- RhIr4Al5 (space group P4/mmm, no. 123): DFT (r2SCAN) states at the Fermi level per eV per atom of its element (Rh 4d) 0.48, states at the Fermi level per eV per atom of its element (Ir 5d) 0.21, states at the Fermi level per eV per atom of its element (Al 3p) 0.075
- Ni2SbTe (space group P-6m2): DFT (r2SCAN) density 8.60 g/cm³, energy above competing phases 42 meV/atom, cohesive energy 3.73 eV/atom, states at Fermi level 0.59 per eV per atom
- Li2Fe(SO4)2 (space group P21/c), at 300 K: r2SCAN+U lattice thermal conductivity (a) 2.6 W/(m K), lattice thermal conductivity (b) 2.1 W/(m K), lattice thermal conductivity (c) 2.5 W/(m K)
- Sc2PdIn (space group P4/mmm, no. 123): DFT (r2SCAN) nearest neighbours (Sc–In) 2.97 Å, nearest neighbours (Sc–Pd) 2.97 Å
- Hf5Co2Au (space group I4/mcm, no. 140): DFT (r2SCAN) formation energy -0.3 eV/atom
- Nb2Mo3 (space group C2/m, no. 12): DFT (r2SCAN) (remark: without LO-TO splitting) highest zone-center phonon 248 cm-1
- Sc2AsS (space group R-3m, no. 166): DFT (r2SCAN) electrons per atom (filled shells, S 3p) 4.8, band centre from the Fermi level (filled shells, S 3p) -5.40 eV
- C26H42Si2 (space group P-1): r2SCAN+rVV10 shifted to the HSE06 gap calculated onset above band gap 0.00 eV, onset of direct absorption at 10 per μm 3.35 eV, direct absorption at 589 nm 0.00 per μm
- Ac3PdO6 (space group P-1, no. 2): DFT (r2SCAN) electron mass (at 7° from [110]) 5.7 m_e, electron mass (at 26° from [1−10]) 7.0 m_e
- Ni3Ag2Ga (space group Cmmm): DFT (r2SCAN) density 9.702 g/cm³, mean distance to the nearest neighbour 2.481 Å, lattice constant a 4.287 Å, lattice constant b 12.90 Å, lattice constant c 2.856 Å, mean distance from the Ag site to its 12 nearest neighbours 2.720 Å
- Ba3Pb2(BO3)3Br (space group C222_1, no. 20): r2SCAN+U, at the ground state's structure estimated depth of Ce³⁺'s 5d level below the conduction band 0.22 eV
- ordered Ba0.5Sr2.5Au2Zn2As4 (space group C2/m, no. 12): PET-MAD-S 1.6+D3(BJ) (machine-learned potential) shear modulus (Hill average) 32.03 GPa, Young's modulus (Hill average) 81.47 GPa, highest zone-centre vibration of the computed cell 214.6 cm⁻¹, energy of mixing from Ba3Au2Zn2As4 and Sr3Au2Zn2As4 in the P-3m1 structure 3.846 meV/atom, Poisson's ratio (Hill average) 0.272, longitudinal speed of sound in a polycrystal 3.811 km/s
- Pb3SnSe4 (space group P4/mmm, no. 123): DFT-PBEsol volume 28 Å³/atom
- tin thiohypodiphosphate (space group R-3, no. 148): r2SCAN + spin-orbit coupling undoped Seebeck coefficient (a, 900 K) -158 μV/K, undoped Seebeck coefficient (c, 900 K) 950 μV/K
- BaCdAsF (space group P4/nmm, no. 129): derived from HSE06 and from an estimate of the branch point (r2SCAN+rVV10) shifted height of the branch point above the valence-band top 0.1 eV
- NiU2O6 (space group P321), at 300 K: r2SCAN+U median free path (heat carriers) 60 nm, median speed (heat carriers) 2.3 km/s, median lifetime (heat carriers) 23 ps
- PtSn3S8 (space group R-3m): r2SCAN+rVV10 rms displacement along one axis at 0 K (Pt) 0.029 Å, rms displacement along one axis at 0 K (Sn) 0.038 Å, rms displacement along one axis at 0 K (S) 0.049 Å
- BaLa3Ti4O12 (space group P1, no. 1): r2SCAN+U elastic constant (C11) 246 GPa, elastic constant (C12) 123 GPa, elastic constant (C13) 98.6 GPa, elastic constant (C22) 293 GPa, elastic constant (C23) 123 GPa, elastic constant (C33) 271 GPa
- AgSnTeSe (space group R-3m, no. 166): r2SCAN+rVV10 permittivity at 633 nm (ε1) 11, permittivity at 633 nm (ε2) 9.0
- ZrO2 (110) (Fm-3m)/Sc2O3 (110) (Ia-3) junction: r2SCAN+rVV10 work of separation 3.18 J/m², shortest distance across 2.05 Å, interface dipole 0.912 eV
- aluminum nitride, defect pair of a substitutional magnesium impurity at the aluminum site and a substitutional zirconium impurity at the aluminum site: hybrid DFT (HSE06) transition level above valence band (+1/0) 0.23 eV, transition level below conduction band (+1/0) 5.37 eV, transition level above valence band (0/-1) 5.06 eV, transition level below conduction band (0/-1) 0.54 eV
- YNiP (space group P63/mmc): DFT (r2SCAN) interband ε2 (3 eV) 6.8, interband ε2 (5 eV) 9.1
- delafossite copper aluminum oxide (space group R-3m, no. 166), hole trapped by its own lattice distortion: DFT (r2SCAN) (remark: no self-trapped carrier was found) trapping energy 0.00 eV
- Ta2Pd3S8 (space group Pbam, no. 55): DFT (r2SCAN) gap slope with pressure -97.0 meV/GPa, calculated gap slope with log volume 2.27 eV, calculated least direct gap slope with log volume 1.59 eV, hydrostatic bulk modulus 23.4 GPa